First-principles data

Be(N3)Cl (space group Pmma) was studied in r²SCAN, of the electrons alone, at long wavelengths, where its birefringence equals 0.236 and its index of refraction equals 1.727.
Within r²SCAN, of the electrons alone, at long wavelengths, HoOBr (space group P4/nmm) is found to have a birefringence of 0.155 and an index of refraction of 1.974.
cubic perovskite RbMgF3 (space group Pm-3m) was studied in HSE06, of the electrons alone, at long wavelengths, where its birefringence equals 0.000 and its index of refraction equals 1.450.
CuAuH2S2 (space group P2/c) was studied in r²SCAN, of the electrons alone, where its birefringence equals 0.528 and its index of refraction equals 2.395.
Sr4As2O (space group I4/mmm) was studied in r²SCAN, of the electrons alone, at long wavelengths, where its birefringence equals 0.090 and its index of refraction equals 2.590.
Within HSE06, of the electrons alone, at long wavelengths, Pb2MgWO6 (space group R3) is found to have a birefringence of 0.009 and an index of refraction of 2.310.
Rb2HgTe2 (space group Cmc2_1) was studied in r²SCAN, of the electrons alone, at long wavelengths, where its birefringence equals 0.366 and its index of refraction equals 2.518.
Within r²SCAN, of the electrons alone, at long wavelengths, HgMo3Se6 (space group P-6m2) is found to have a birefringence of 1.300 and an index of refraction of 3.677.
Within r²SCAN, of the electrons alone, at long wavelengths, LiAlSiSe4 (space group I222) is found to have a birefringence of 0.266 and an index of refraction of 2.157.
Within r²SCAN, of the electrons alone, at long wavelengths, BiTeI (space group Pnma) is found to have a birefringence of 0.610 and an index of refraction of 3.210.
TiNF (space group P4/nmm) was studied in r²SCAN, of the electrons alone, at long wavelengths, where its birefringence equals 1.156 and its index of refraction equals 2.818.
NbNS (space group Pmmn) was studied in r²SCAN, of the electrons alone, at long wavelengths, where its birefringence equals 1.401 and its index of refraction equals 3.494.
Ca5MgP4 (space group Pmn2_1) was studied in r²SCAN, of the electrons alone, at long wavelengths, where its birefringence equals 0.052 and its index of refraction equals 2.705.